HSE06 run on Cs3PSe2S (No. 8) finished: energy of mixing from Cs3PS3 and Cs3PSe3 in the R3m structure = -0.682 meV/atom